Simulation summary

PBEsol gives a neutral Sc-on-Pd antisite defect (Sc_Pd) in trigonal ScPdP [P31m] (cell size N_atoms = 27) a density of states within about 0.4 eV of the Fermi energy of 0.399 states/eV per atom. r2SCAN predicts that orthorhombic Ir3PtCu2Al10 [Amm2] has a density of states within about 0.4 eV of the Fermi energy of 0.266 states/eV per atom. r2SCAN gives Sb substituting for Sn (site 4 of 4) in Ag9Cu3Sn4 [Pm] (1 in 8) a density of states within about 0.4 eV of the Fermi energy of 0.269 states/eV per atom. BEEF-vdW gives Ta4MoS10 [R3m] a density of states within about 0.4 eV of the Fermi energy of 0.515 states/eV per atom. r2SCAN gives tetragonal Ru4Ni2AlGa5 [I4mm] a density of states within about 0.4 eV of the Fermi energy of 0.544 states/eV per atom, a Hill shear modulus of 97.84 GPa, an E_Hill of 253.1 GPa, a highest Γ-point phonon frequency of the simulation cell of 324.9 1/cm, an energy of mixing ΔE_mix (reference states: Ru2NiAl3 and Ru2NiGa3, both in space group P4/mmm) of 0.283 meV/atom and a Poisson's ratio (Hill) of 0.293. PBEsol gives rhombohedral In4Ga3P5Sb2 [R3m] a density of states within about 0.4 eV of the Fermi energy of 0.401 states/eV per atom. vdW-DF-C09 gives monoclinic YGa2 [C2/m] a density of states within about 0.4 eV of the Fermi energy of 0.470 states/eV per atom. vdW-DF-cx predicts that cubic CoSeS [P213] has a density of states within about 0.4 eV of the Fermi energy of 0.763 states/eV per atom.